First-principles data

r2SCAN run on monoclinic Ga2PdLa8 (space group C2/m) finished: interband ε2 (0.5 eV) = 97, interband ε2 (0.75 eV) = 63, interband ε2 (1 eV) = 46, interband ε2 (1.25 eV) = 41, interband ε2 (1.5 eV) = 33, interband ε2 (2 eV) = 24
r2SCAN run on tetragonal Be2PdZr2 (space group P4/mbm) finished: interband ε2 (3 eV) = 11, interband ε2 (5 eV) = 8.7
r2SCAN run on orthorhombic AuYSrSi3 (space group Fmmm) finished: interband ε2 (3 eV) = 13, interband ε2 (5 eV) = 7.6
r2SCAN run on monoclinic Y4PSeS2 (space group P2/m) finished: interband ε2 (3 eV) = 2.6, interband ε2 (5 eV) = 5.7
r2SCAN run on InTiSe2 (space group R3m) finished: interband ε2 (3 eV) = 8.7, interband ε2 (5 eV) = 9.4
r2SCAN run on orthorhombic PtCo3 (space group Pmmm) finished: interband ε2 (0.5 eV) = 83, interband ε2 (0.75 eV) = 66, interband ε2 (1 eV) = 52, interband ε2 (1.25 eV) = 38, interband ε2 (1.5 eV) = 30, interband ε2 (2 eV) = 23
r2SCAN run on orthorhombic GaAu3Cu4 (space group Immm) finished: interband ε2 (0.5 eV) = 158, interband ε2 (0.75 eV) = 75, interband ε2 (1 eV) = 48, interband ε2 (1.25 eV) = 20, interband ε2 (1.5 eV) = 11, interband ε2 (2 eV) = 8.3
r2SCAN run on tetragonal Rh4NiCo3 (space group I4/mmm) finished: interband ε2 (3 eV) = 16, interband ε2 (5 eV) = 5.3
r2SCAN run on hexagonal Zr4C2BiP (space group P-6m2) finished: interband ε2 (3 eV) = 11, interband ε2 (5 eV) = 9.6
r2SCAN run on orthorhombic FeMnB (space group Cmcm) finished: interband ε2 (3 eV) = 14, interband ε2 (5 eV) = 7.9
r2SCAN run on tetragonal Pt2YLa2 (space group P4/mbm) finished: interband ε2 (3 eV) = 11, interband ε2 (5 eV) = 8.0
r2SCAN run on tetragonal Ir2ScSiB (space group I4mm) finished: interband ε2 (3 eV) = 13, interband ε2 (5 eV) = 10
r2SCAN run on tetragonal PtIrCaGe2 (space group I-4m2) finished: interband ε2 (0.5 eV) = 27, interband ε2 (0.75 eV) = 34, interband ε2 (1 eV) = 28, interband ε2 (1.25 eV) = 23, interband ε2 (1.5 eV) = 18, interband ε2 (2 eV) = 17
r2SCAN run on hexagonal Ni2SrGe (space group P6_3/mmc) finished: interband ε2 (3 eV) = 6.1, interband ε2 (5 eV) = 4.7
r2SCAN run on TaRuGa (space group P-62m) finished: interband ε2 (0.5 eV) = 20, interband ε2 (0.75 eV) = 13, interband ε2 (1 eV) = 16, interband ε2 (1.25 eV) = 17, interband ε2 (1.5 eV) = 20, interband ε2 (2 eV) = 31
r2SCAN run on Zr4PN2 (space group Cmcm) finished: interband ε2 (0.5 eV) = 56, interband ε2 (0.75 eV) = 44, interband ε2 (1 eV) = 45, interband ε2 (1.25 eV) = 29, interband ε2 (1.5 eV) = 29, interband ε2 (2 eV) = 21
r2SCAN run on tetragonal Ru2LiB2 (space group P4/mbm) finished: interband ε2 (3 eV) = 16, interband ε2 (5 eV) = 9.8
r2SCAN run on tetragonal Zn2FeMn (space group I4/mmm) finished: interband ε2 (3 eV) = 11, interband ε2 (5 eV) = 7.8
r2SCAN run on orthorhombic ZnCuCa2 (space group Amm2) finished: interband ε2 (3 eV) = 3.5, interband ε2 (5 eV) = 2.9
r2SCAN run on CaPdPt2Si2 (space group P-3m1) finished: interband ε2 (3 eV) = 9.0, interband ε2 (5 eV) = 7.3
r2SCAN run on orthorhombic Ir4RhV (space group Cmmm) finished: interband ε2 (3 eV) = 25, interband ε2 (5 eV) = 7.7
r2SCAN run on monoclinic Ni2DyB2 (space group C2/c) finished: interband ε2 (0.5 eV) = 58, interband ε2 (0.75 eV) = 40, interband ε2 (1 eV) = 31, interband ε2 (1.25 eV) = 23, interband ε2 (1.5 eV) = 22, interband ε2 (2 eV) = 15
r2SCAN run on monoclinic Ga4Pt7Y3 (space group C2/m) finished: interband ε2 (0.5 eV) = 73, interband ε2 (0.75 eV) = 44, interband ε2 (1 eV) = 31, interband ε2 (1.25 eV) = 30, interband ε2 (1.5 eV) = 24, interband ε2 (2 eV) = 18
r2SCAN run on Pt2AlSn (space group P21/m) finished: interband ε2 (0.5 eV) = 46, interband ε2 (0.75 eV) = 38, interband ε2 (1 eV) = 23, interband ε2 (1.25 eV) = 19, interband ε2 (1.5 eV) = 17, interband ε2 (2 eV) = 12